r²SCAN+U predicts that VTcO4 (space group I4_1md, tetragonal) (spin polarisation off) has a density of 5.86 g/cm³ and a total density of states (TDOS) at EF of 0.328 per eV per atom.
r²SCAN+D3(BJ) predicts that ZrPbS3Se (space group Cmc21) has a density of 5.297 g/cm³, an average nearest-neighbor distance of 2.440 Å, an a-axis length of 3.731 Å, a lattice parameter b of 13.92 Å, a lattice constant c of 11.43 Å and an average distance d_avg from Pb to the 3 nearest atoms of 2.709 Å.